Calculated properties

| Formula | Space group | Theory | Remark | Magnetic moment [μB per atom] |
|---|---|---|---|---|
| LaB6 (lanthanum hexaboride) | Pm-3m | r²SCAN | - | 0.00 |
| CrPSe3 | Fdd2 | PBE | - | 0.60 |
| TlSr2VO6 | P21/c | r²SCAN | - | 0.00 |
| fergusonite yttrium niobate | - | r2SCAN+U | - | 0.00 |
| laitakarite (Bi4Se3) | R-3m | r²SCAN | - | 0.00 |
| CoSnO3 (cobalt metastannate) | R-3 | r2SCAN+U | - | 0.00 |
| CsBaCl3 | Pnma | PBE | - | 0.00 |
| Hf2Rh3Sn3 | P6_3/mcm | r²SCAN | the magnetic order is undecided | 0.03 |